compound  space group  functional  result
Hf1 O8 Sn3  P-42m, No. 111  SevenNet-0 (machine-learned potential)  cell volume V (Z = 1) 141.9 Å³
La4MgW8O27  P-3c1  r²SCAN  cell volume V 1057 Å³; number of formula units Z 2
Cl3 O3 Ta2  P4/mmm, No. 123  HSE  cell volume V 966.1 Å³; number of atoms in the cell 32
GaAsSe3Te  P1  GGA-PBEsol  cell volume V (Z = 1) 183.8 Å³